Simulation summary

Sr4CoNbO8 (space group Cmmm) by r2SCAN+U -> S_vib(50 K) 18 J/(mol K), S_vib(100 K) 77 J/(mol K), S_vib(200 K) 202 J/(mol K), S_vib(298 K) 305 J/(mol K), S_vib(600 K) 521 J/(mol K), S_vib(1000 K) 692 J/(mol K)
tetragonal ScAg2 (space group I4/mmm) by DFT (r2SCAN) -> S_vib(50 K) 15.0 J/(mol K), S_vib(100 K) 44.1 J/(mol K), S_vib(200 K) 87.6 J/(mol K), S_vib(298 K) 115.5 J/(mol K), S_vib(600 K) 166.8 J/(mol K), S_vib(1000 K) 204.6 J/(mol K)
LiScSe2 (space group R-3m) by DFT (r2SCAN) -> S_vib(50 K) 10.8 J/(mol K), S_vib(100 K) 41.2 J/(mol K), S_vib(200 K) 94.4 J/(mol K), S_vib(298 K) 130.8 J/(mol K), S_vib(600 K) 198.4 J/(mol K), S_vib(1000 K) 248.8 J/(mol K)
Ta2Ru3Sn2 (space group R3m) by DFT (r2SCAN) -> S_vib(50 K) 16.8 J/(mol K), S_vib(100 K) 69.3 J/(mol K), S_vib(200 K) 163.1 J/(mol K), S_vib(298 K) 226.8 J/(mol K), S_vib(600 K) 345.1 J/(mol K), S_vib(1000 K) 433.3 J/(mol K)
monoclinic Ge(SO4)2 (space group C2/c) by r2SCAN+rVV10 -> S_vib(50 K) 18 J/(mol K), S_vib(100 K) 50 J/(mol K), S_vib(200 K) 116 J/(mol K), S_vib(298 K) 175 J/(mol K), S_vib(600 K) 317 J/(mol K), S_vib(1000 K) 442 J/(mol K)
Cr3Si-type Nb3Si by DFT (r2SCAN) -> S_vib(50 K) 9.6 J/(mol K), S_vib(100 K) 39.2 J/(mol K), S_vib(200 K) 91.2 J/(mol K), S_vib(298 K) 127.6 J/(mol K), S_vib(600 K) 194.8 J/(mol K), S_vib(1000 K) 245.2 J/(mol K)
orthorhombic CaSn2Te3 (space group Immm) by r2SCAN+rVV10 -> S_vib(50 K) 58.2 J/(mol K), S_vib(100 K) 134.4 J/(mol K), S_vib(200 K) 229.2 J/(mol K), S_vib(298 K) 287.4 J/(mol K), S_vib(600 K) 391.2 J/(mol K), S_vib(1000 K) 467.4 J/(mol K)
Ca3PN (space group Pnma) by DFT (r2SCAN) -> S_vib(50 K) 9.5 J/(mol K), S_vib(100 K) 37.5 J/(mol K), S_vib(200 K) 93.0 J/(mol K), S_vib(298 K) 135.0 J/(mol K), S_vib(600 K) 216.5 J/(mol K), S_vib(1000 K) 279.0 J/(mol K)
rhombohedral CrZr3S8 (space group R-3m) by r2SCAN+rVV10 -> S_vib(50 K) 36 J/(mol K), S_vib(100 K) 106 J/(mol K), S_vib(200 K) 244 J/(mol K), S_vib(298 K) 347 J/(mol K), S_vib(600 K) 545 J/(mol K), S_vib(1000 K) 695 J/(mol K)
Ba2Sr2BiSbO (space group I4mm) by r2SCAN+rVV10 -> S_vib(50 K) 55.3 J/(mol K), S_vib(100 K) 135.8 J/(mol K), S_vib(200 K) 240.8 J/(mol K), S_vib(298 K) 307.3 J/(mol K), S_vib(600 K) 427.0 J/(mol K), S_vib(1000 K) 515.2 J/(mol K)
stillwellite-type BaBAsO5 by DFT (r2SCAN) -> S_vib(50 K) 16.0 J/(mol K), S_vib(100 K) 47.2 J/(mol K), S_vib(200 K) 104.8 J/(mol K), S_vib(298 K) 152.0 J/(mol K), S_vib(600 K) 260.8 J/(mol K), S_vib(1000 K) 354.4 J/(mol K)
orthorhombic Cu3NbTe2Se2 (space group Cmm2) by r2SCAN+rVV10 -> S_vib(50 K) 40.0 J/(mol K), S_vib(100 K) 112.0 J/(mol K), S_vib(200 K) 223.2 J/(mol K), S_vib(298 K) 296.8 J/(mol K), S_vib(600 K) 432.0 J/(mol K), S_vib(1000 K) 533.6 J/(mol K)